Crystal; Space group; Case; Method; Remark; net magnetization [μ_B/atom]
KCu₂VSe₄; Ama2; -; r²SCAN+rVV10; -; 0.00
CdSiP2; I-42d; -; r²SCAN+rVV10; -; 0.00
CuTeF6; C2/c; -; r²SCAN; -; 0.00
Sr₆Ga₂N; P2₁/c; -; r²SCAN; -; 0.00
ScZr2Ti2; P4/mbm; -; r²SCAN; -; 0.00
GeTaSe₂; P6̄m2; -; r²SCAN+rVV10; -; 0.00
Fe₃CoPd₂Ni₆; P4mm; +1.5% biaxial strain in the (110) plane, other dimensions held; r²SCAN; -; 1.37
HfTaCo₃Ga; Cmc2₁; -; r²SCAN; the magnetic order is undecided; 0.00